rhombohedral V2CAl (space group No. 166) by GGA-PBEsol → volume of the unit cell (hexagonal axes, Z = 3) 143.1 Å³
orthorhombic ZrTiO4 (space group No. 65) by SevenNet-0 (machine-learned potential) → unit cell volume 144.2 Å³, number of formula units Z 2
tetragonal TaSe (space group No. 139) by r2SCAN+rVV10 → cell volume (8 atoms) 169.7 Å³
Zr3Sn (space group Pm-3m) by MS2 → cell volume V 87.72 Å³, number of formula units Z 1
cubic PdNiSc4 (space group No. 216) by r²SCAN → conventional cell volume 1849 Å³, number of atoms in the cell 96, volume per atom 19.26 Å³
Al3PSb2 (space group I-4m2) by r²SCAN → unit cell volume 314.7 Å³, number of atoms in the cell 12
Al2MnO4 spinel (space group No. 227) by rigid-ion Morse (force field) → unit cell volume (Z = 8) 547.7 Å³, volume per atom 9.781 Å³
tetragonal BeP2 (space group No. 141) by HSE → volume of the unit cell 186.4 Å³, number of atoms in the cell 12, volume per atom 15.53 Å³
rhombohedral HfInN2 (space group No. 166) by r²SCAN → conventional cell volume (hexagonal axes) 181.0 Å³, number of atoms in the cell 12, volume per atom 15.08 Å³
trigonal BeScCF (space group No. 164) by r²SCAN → cell volume 87.12 Å³, number of atoms in the cell 8
Zr2SnSe6 (space group P-31m) by rev-vdW-DF2 → unit cell volume 231.7 Å³, number of formula units Z 1, volume per atom 25.74 Å³
orthorhombic PdK2Se10 (space group No. 55) by r2SCAN+D4 → conventional cell volume (Z = 4) 1531 Å³, volume per atom 29.45 Å³
CSbO3 (space group R-3m) by rVV10 → unit-cell volume (hexagonal axes) 398.6 Å³, number of formula units Z 6, volume per atom 13.29 Å³
orthorhombic ordered Hf0.5Zr0.5S2 (space group No. 59) by GGA-PBE → volume of the conventional unit cell 247.9 Å³, number of atoms in the cell 12
orthorhombic MoHfSi (space group No. 62) by GGA-PBEsol → cell volume V (12 atoms) 194.3 Å³
Mg4PdAl (space group I422) by r²SCAN → unit cell volume 234.5 Å³, number of atoms in the cell 12
KTl5S3 (space group R3) by r2SCAN+rVV10 → volume of the conventional unit cell (hexagonal axes, Z = 3) 827.5 Å³
Nb4B2SnSe (space group P-6m2) by HSE → cell volume V 124.6 Å³, number of formula units Z 1
tetragonal Zn3Cu12Ni (space group No. 123) by r²SCAN → cell volume 187.4 Å³, number of formula units Z 1
trigonal Ge6HBr5 (space group No. 156) by vdW-DF-cx → unit-cell volume 314.9 Å³, number of formula units Z 1, volume per atom 26.24 Å³
tetragonal ordered MgS0.8Te0.2 (space group No. 119) by GGA-PBEsol → volume of the conventional unit cell (20 atoms) 488.6 Å³, volume per atom 24.43 Å³
monoclinic Rb2PtC2O6 (space group No. 12) by r²SCAN → unit cell volume 345.6 Å³, number of atoms in the cell 22, volume per atom 15.71 Å³
orthorhombic LaGaO3 (space group Pnma) by GGA-PBEsol → volume of the unit cell (Z = 4) 234.8 Å³
body-centered cubic V by GGA-PBEsol → conventional cell volume 25.90 Å³, number of atoms in the cell 2
hexagonal CuTb3SiS7 (space group No. 173) by r²SCAN → unit-cell volume 484.3 Å³, number of atoms in the cell 24
Ge3Te4 (space group R-3m) by rev-vdW-DF2 → unit-cell volume (hexagonal axes) 580.7 Å³, number of atoms in the cell 21
khatyrkite (Al2Cu) by rVV10 → unit cell volume (12 atoms) 180.1 Å³
tetragonal Nb2Ge (space group No. 140) by r²SCAN → unit cell volume (12 atoms) 204.4 Å³
cubic Ir6Zr4Ge7 (space group No. 229) by GGA-PBE → unit-cell volume 584.1 Å³, number of formula units Z 2, volume per atom 17.18 Å³
hexagonal NbHfCS (space group No. 187) by GGA-PBEsol → unit cell volume (8 atoms) 111.1 Å³
CsNa4Ba (space group P-6m2) by GGA-PBEsol → conventional cell volume 569.7 Å³, number of formula units Z 2
orthorhombic In4Sb3Se (space group No. 25) by GGA-PBEsol → cell volume V 215.8 Å³, number of formula units Z 1, volume per atom 26.98 Å³